First-principles data

- PdCu5Sn2 (Pm), -0.5% uniaxial strain along [100]: DFT (r2SCAN) longest Cu bond length in the first coordination shell 2.918 Å, strain averaged over the two transverse directions 0.172 %